Computed values

DFT-PBEsol gives ordered Na<sub>2</sub>LiP<sub>0.5</sub>Sb<sub>0.5</sub> (Amm2) a formation energy of -0.41 eV/atom.
PET-OMat-S (machine-learned potential) predicts that VNb<sub>2</sub>Mn<sub>3</sub> (P4/mmm) has a formation energy of -0.16 eV/atom.
DFT (r2SCAN) gives CsLaFe<sub>4</sub>P<sub>4</sub> (P4/mmm) a formation energy of -0.71 eV/atom.
r2SCAN+rVV10 gives Ge<sub>5</sub>O(AsO<sub>4</sub>)<sub>6</sub> (R-3c) a formation energy of -1.50 eV/atom.
DFT (r2SCAN) predicts that NaBeSb (P-6m2) has a formation energy of -0.27 eV/atom.
DFT (r2SCAN) gives LaCuAl<sub>6</sub> (P4/mmm) a formation energy of -0.32 eV/atom.
DFT (r2SCAN) gives CsNbF3 (Pm-3m) a formation energy of -2.33 eV/atom.
DFT (r2SCAN) gives SrMg<sub>2</sub>ZnGa (I4mm) a formation energy of -0.28 eV/atom.